Calculated properties

MgZrAs (P4/nmm) by r2SCAN meta-GGA -> density of states at the Fermi energy 0.47 per eV per atom
(001)-oriented Cl3 Cs2 O3 Re1 surface (Pnma, orthorhombic), CsOCl<sub>2</sub>-terminated, with Cs beneath, from the bulk band edges by r2SCAN+rVV10 -> valence band maximum below the vacuum level 6.16 eV